Calculated properties

Task: estimate the r²SCAN result for Mg2RhB6 (magnesium rhodium boride) [Pbam].
Answer: DOS at the Fermi level 0.070 per eV per atom

Q: What does r²SCAN+rVV10 give for CsY7Bi2Te6 (cesium yttrium bismuth telluride) [R-3m]?
A: The calculated bandgap energy is 0.0 eV.

Q: What does r²SCAN + SOC give for Bi3O5 (bismuth oxide) [P-1] (remark: The undoped crystal's own electrons and holes change the coefficient by 10 μV/K or more up to 10¹⁸ per cm³ at 900 K, and the second set's often at heavier doping and lower temperature too. Those values hang on the gap, and on giving electrons and holes the same relaxation time. r2SCAN usually makes a gap too narrow. HSE06 gives these bands a gap of 2.10 eV)?
A: The σ/τ at zero doping and T = 900 K is 0.0019 ×10¹⁸ per Ω m s.

Q: What does r²SCAN give for YSc2Cu9 intermetallic [R-3m]?
A: The DOS at the Fermi level is 0.64 per eV per atom.

Q: What does r²SCAN give for K3Zn2F9 (potassium zinc fluoride) [P-3m1]?
A: The EFG Vzz (Zn) is 0.70 ×10²¹ V/m², the zinc electric field gradient (EFG) asymmetry parameter is 0.00, the magnitude of the Zn quadrupole coupling constant is 2.06 MHz and the highest NQR transition frequency for Zn is 0.618 MHz.

Task: estimate the r²SCAN and r²SCAN+rVV10 result for MgCdSe2 (magnesium cadmium selenide) [Cm].
Answer: highest LO frequency of the IR-active modes 322 cm-1

Task: estimate the r²SCAN with HSE06 band edges result for the point defect Be(B) in Ca3SbBO3 [P63/mmc] (in the growth that favours it most) (remark: further charges may be stable).
Answer: E_form at the VBM (q = 0) 1.44 eV and E_form at the VBM (q = -1) 1.91 eV

Task: estimate the HSE06 result for the point defect Pt(Mn) in NaMnSi2O6 clinopyroxene (1 in 4).
Answer: length of lattice vector a 9.719 Å, cell parameter along the b axis 8.899 Å, cell length c 5.331 Å, average distance from the dopant site to its 6 nearest neighbors 2.000 Å and atomic volume change ΔΩ/Ω0 2.884 %

Q: What does r²SCAN give for FePd3 intermetallic [I4/mmm]?
A: The Fe–Pd nearest-neighbor distance is 2.72 Å and the dNN(Pd–Pd) is 2.72 Å.

Q: What does r²SCAN give for Tl2URu3O12 (thallium uranium ruthenium oxide) [P1]?
A: The calculated E_gap with SO coupling is 0.00 eV.

Task: estimate the r²SCAN result for Ti4Au2CN [P-3m1].
Answer: Ti–N nearest-neighbor distance 2.09 Å, Ti–C nearest-neighbor distance 2.11 Å and Ti–Au nearest-neighbor distance 2.84 Å

Task: estimate the r²SCAN result for IrAsS [Pca21] (at 300 K).
Answer: phonon thermal conductivity along the a axis 35 W/mK, lattice thermal conductivity κl in the b direction 33 W/mK and κ_lat (c axis) 36 W/mK

Task: estimate the r²SCAN result for HfCu2As2 (hafnium copper arsenide) [P-3m1].
Answer: K0 121 GPa

Q: What does PET-OMAD-S (machine-learned potential) give for TaNb2MoP4 [P3m1]?
A: The formation energy is -1.0 eV per atom.

Q: What does r²SCAN give for La2MgIr4Ge3 [P-4m2]?
A: The interband ε2 averaged over 800–2500 nm is 25.

Task: estimate the r²SCAN result for ScP5 (scandium phosphide) [P21/m] (at 300 K).
Answer: frequency ω at which the normalized cumulative κL reaches 50% 91 cm-1 and frequency ω at which the normalized cumulative κL reaches 90% 185 cm-1

Q: What does r²SCAN give for hafnium-vacancy-assisted migration of hafnium-site titanium in polar orthorhombic HfO2 (q = -4) (remark: this method missed its lab check)?
A: The barrier height for migration in the [0 0 1] direction is 2.38 eV.

Q: What does AM05 give for SrMgAg2AlIn [C2/m] (remark: doubtful: it includes the strain energy of another functional's geometry)?
A: The ΔE_mix vs. P-3m1 SrMgAg2In2 and P-3m1 SrMgAg2Al2 is -0.248 meV atom⁻¹.

Task: estimate the r²SCAN result for V2Ru3Pt intermetallic [I41/amd].
Answer: position of the reflectivity dip 520 nm and reflectivity at the dip wavelength 65 %

Q: What does r²SCAN give for Co4Ga3Al intermetallic [P4/mmm]?
A: The number of 3p electrons per aluminum atom in filled states is 2.3 and the occupied Al 3p band centre relative to EF is -4.39 eV.

Q: What does HSE06+BSE give for SiO2 [P6322] (-1% uniaxial strain along [1-100])?
A: The binding energy E_bind of the lowest momentum-direct exciton is 1.347 eV and the refractive index at 589 nm including excitonic effects is 1.517.
In the lab, unstrained SiO2 (quartz, P3121) shows a refractive index of 1.55 (visible range). In the lab, unstrained SiO2 (α-quartz, P3121) shows an exciton binding energy of 0.6 eV (single crystal, approximate, absorption edge minus first exciton peak).

Task: estimate the r²SCAN result for MgCdZn2S4 (magnesium cadmium zinc sulfide) [I-42m].
Answer: calculated bandgap energy 2.6 eV

Task: estimate the r²SCAN result for SrHf8C2N8 [P2/c].
Answer: volume per atom 13 Å3/atom

Task: estimate the r²SCAN result for CdAlAsO [Pca21].
Answer: me* 0.14 m_0